DFT results

Within r²SCAN with HSE06's shift, melt-quenched amorphous Te-Sb-Si (18 at.% Sb and 18 at.% Si, balance Te) (remark: a learned potential made the glass; this method failed a lab check: Tauc gap, between like materials) is found to have a calculated E_g (Tauc) of 0.957 eV.
Valence-band holes in rhombohedral ZnGaPS (space group R3m) was studied in HSE06 + spin-orbit coupling, where its max. power factor/τ (T = 300 K) equals 9.3 ×10¹⁰ W/(m K² s), its max. power factor/τ (T = 600 K) equals 28 ×10¹⁰ W/(m K² s) and its max. power factor/τ (T = 900 K) equals 54 ×10¹⁰ W/(m K² s).
Within SCAN, orthorhombic BaCu₂TiS₄ (space group I222) (at a pressure of 4.5 GPa) is found to have an effective mass of electrons of 0.62 mₑ.
Within r2SCAN, Co13Ga9 (space group C2/m) is found to have a Co 3d projected DOS at the Fermi level (states/eV per Co atom) of 0.77, a Ga 4s projected DOS at the Fermi level (states/eV per Ga atom) of 0.034 and a Ga 4p projected DOS at the Fermi level (states/eV per Ga atom) of 0.21.
Within r²SCAN+rVV10, triclinic C₁₂H₁₁FeNO₅S (space group P1̄) is found to have a formation energy of -0.3 eV/atom.
Sr2AlNbO6 (space group I4/m) (+1.2% uniaxial strain along [110]) was studied in r2SCAN (remark: doubtful), where its energy relative to the unstrained structure equals 1.292 meV/atom and its uniaxial stress σ (positive in tension) equals 2.876 GPa.
Within r²SCAN with HSE06 band edges, the La/ZnSe(001) interface (remark: this method failed a lab check: a barrier's change between two contacts on one III–V crystal; this method failed a lab check: a barrier's change between two nitrides or other such compounds on Si or Ge) is found to have a Schottky barrier Φ_n of 0.391 eV and a Schottky barrier Φ_p of 1.90 eV.
Ba2Pt4Zn3Ga (space group P-4m2) was studied in r2SCAN, where its Ba 5d projected DOS at the Fermi level (states/eV per Ba atom) equals 0.47, its Pt 5d projected DOS at the Fermi level (states/eV per Pt atom) equals 0.25, its Zn 3d projected DOS at the Fermi level (states/eV per Zn atom) equals 0.007, its Ga 4s projected DOS at the Fermi level (states/eV per Ga atom) equals 0.068 and its Ga 4p projected DOS at the Fermi level (states/eV per Ga atom) equals 0.66.
hexagonal CaNi₃AlB (space group P6/mmm) was studied in r2SCAN, where its interband ε_2 at 3 eV equals 6.6 and its interband ε_2 at 5 eV equals 7.1.
Within r2SCAN, cubic Ti₈N₈H (space group F4̄3m) (without spin polarization) is found to have an average volume per atom of 9 Å3/atom.
In2Ga3P2As3 (space group Imm2) (-2% biaxial strain in the (001) plane) was studied in r2SCAN, where its average volume per atom equals 23 Å3/atom.
Within r²SCAN+rVV10, a (0001)-oriented rhombohedral Sb₂Te₂S surface (space group R3̄m) (top layer Te, then Sb) is found to have an E_cleav of 20.1 meV/Å^2 and an isotropic part of the surface stress tensor (positive for tension) of 0.1 N/m.